Calculated properties

Cs2Hg2I4Br2·H2O (Pc) by r²SCAN+rVV10 -> O-site V$_{zz}$ -15.3 ×10²¹ V/m², O quadrupolar asymmetry parameter η$_Q$ 0.77, O quadrupolar coupling constant C$_Q$ (absolute value) 9.50 MHz, highest pure quadrupole resonance frequency of oxygen 2.61 MHz
Sc3Fe2Co7 (R-3m), Os substituting for Fe, 1 in 6 by SOGGA -> density of states N(E) averaged over approximately E$_F$ ± 0.4 eV 1.249 states/eV per atom, electron spin polarization in an energy window around E$_F$ -31.01 %, net magnetic moment of the simulation cell (spin only) 27.55 μB, maximum atom-resolved spin moment 2.245 μB
CaRh3Ge2 (P6/mmm) by r2SCAN -> mean atoms-in-molecules (AIM) charge on Ca 1.46 e, mean atoms-in-molecules (AIM) charge on Rh -0.62 e, mean atoms-in-molecules (AIM) charge on Ge 0.20 e
Ca$_3$Sc$_2$Ti$_3$O$_{12}$ (#230) by r2SCAN -> magnetic moment 0.00 μB per atom
K$_2$MgSi$_3$O$_8$ (#1) by r²SCAN with spin–orbit coupling -> valence-band spin splitting 2 meV, CB spin splitting 0.00 meV
InGaSnO$_5$ (#10) by HSE06, with r²SCAN's spin-orbit correction -> calculated bandgap of the photodiode absorber 3.26 eV
C$_{15}$H$_6$F$_4$INO (#4) by r²SCAN+rVV10 -> energy offset between the first and second valence bands 0.00 eV
ordered SrAgSb$_{0.5}$P$_{0.5}$ (#187) by r²SCAN+rVV10 -> rms vibrational amplitude of strontium along a single axis at T = 0 K 0.045 Å, rms vibrational amplitude of silver along a single axis at T = 0 K 0.046 Å, rms vibrational amplitude of antimony along a single axis at T = 0 K 0.040 Å, rms vibrational amplitude of phosphorus along a single axis at T = 0 K 0.057 Å
LaSbS$_2$Br$_2$ (#14) by HSEsol -> heat of formation -1.49 eV per atom
BaIrGe (P213) by r2SCAN -> L* (CIELAB colour) 74, a* coordinate in CIELAB color space -2, yellowness (b*) 2, CIELAB chroma C* 3
NiAs-type MgTe (P63/mmc), Co on Mg's site by r²SCAN+rVV10 with HSE06 band edges -> ZPL energy for hole capture by the -1 charge state 1.09 eV, d$_{FC}$ (hole capture, initial charge state -1) 0.25 eV, mean phonon energy E$_{ph}$ for capture of a hole by the -1 charge state 21 meV, lower bound on the Huang–Rhys factor S for hole capture in charge state -1 11.7, classical hole capture barrier from the configuration coordinate diagram (initial charge -1) 0.69 eV, peak photon energy emitted if hole capture by the -1 charge state is radiative 0.83 eV
GeSiZnTiO$_x$ glass (Ge:Si:Zn:Ti = 73:11:10:6) by r²SCAN+rVV10 (remark: a learned potential made the glass) -> ρ 3.74 g/cm3
ordered Mg$_{0.25}$Cd$_{0.375}$Zn$_{0.375}$O (#6), Mg$_\text{i}^{0}$, 32-atom cell by HSE06 -> largest host-atom relaxation distance 2.640 Å
BaHfAs$_2$ (#194), V$_\text{Ba}^{0}$, 32-atom cell, from the pure elements by MACE-MPA-0 (machine-learned potential) -> formation energy 3.01 eV
CeZr6Sn16TcO48 (C2/m) by r2SCAN -> B$_0$ 197 GPa
Y7Al (Fm-3m) by r2SCAN -> modulus of rigidity 24.5 GPa, elastic modulus (E) 61.7 GPa, negative ratio of transverse to axial strain 0.26, mass density 4.38 g/cm3, inverse volume compressibility 42.4 GPa, universal elastic anisotropy index 1.5